Calculated properties

* CoMgBO4 in Pnma, oxygen vacancy, 4c site (0.05, 0.25, 0.74): r²SCAN with HSE06 band edges number of unpaired electrons in the +1 charge state 1, number of unpaired electrons in the 0 charge state 0.00
* Pd2YGe2 in P4/nmm: r2SCAN meta-GGA color coordinate L* 76, CIELAB a* 7, b* (CIELAB color) 11, chroma in the CIE L*a*b* colour space 13
* PdCrAs(010) surface in Pnma, 3.8 Å thick film: PBEsol+DMFT largest paramagnetic-state d-shell local moment at long times 4.246 μ_B, largest equal-time local magnetic moment of any d shell 4.349 μ_B
* Ir2BiSb5 in C2/m: HSE06 hybrid DFT calculated minimum direct energy gap 0.22 eV
* AlNb2Sc in P4/mmm: PET-OMat-S (machine-learned potential) formation energy from the elements -0.15 eV per atom
* Ca3PI3 in Pmm2: PET-MAD-S 1.6+D3(BJ) (machine-learned potential) lowest optical phonon frequency at Γ (imaginary shown as negative) -26.80 cm-1
* Ni3Cs2Se4 in Fmmm, holes: r²SCAN + SOC (remark: The undoped crystal's own electrons and holes change the coefficient by 10 μV/K or more up to 10¹⁸ per cm³ at 600 K and up to 10¹⁹ at 900 K, and the second set's often at heavier doping and lower temperature too. Those values, of which some even have their sign reversed, hang on the gap, and on giving electrons and holes the same relaxation time. r2SCAN usually makes a gap too narrow. HSE06 gives these bands a gap of 1.93 eV) absolute Seebeck coefficient S(T = 900 K) at doping level N = 1e+18 cm⁻³ -150 μV K⁻¹, absolute Seebeck coefficient S(T = 900 K) at doping level N = 1e+19 cm⁻³ 239 μV K⁻¹, absolute Seebeck coefficient S(T = 900 K) at doping level N = 1e+20 cm⁻³ 341 μV K⁻¹, absolute Seebeck coefficient S(T = 900 K) at doping level N = 1e+21 cm⁻³ 147 μV K⁻¹
* Co3(C4O4)2(OH)2 in C2/m: r2SCAN meta-GGA energy above the hull (EAH) 296 meV per atom, cohesive energy (E_coh) 5.45 eV per atom, mass per unit volume 2.21 g cm⁻³